Calculated properties

With PBEsol, we obtain for BiFeV (F$\bar{4}$3m, no. 216) a formation energy per atom of 0.15 eV atom⁻¹.